First-principles data

compound & symmetry & system & theory & remark & density of states within about 0.4 eV of the Fermi level [states/eV per atom] \\
\hline
Zr2TaMoC4 & No. 1 & Nb at the Ta position, 1 in 4 & r2SCAN+SOC & doubtful: the cells may differ in a second way, such as a distortion that only some of them made, so their differences needn't come from the stated change & 0.321 \\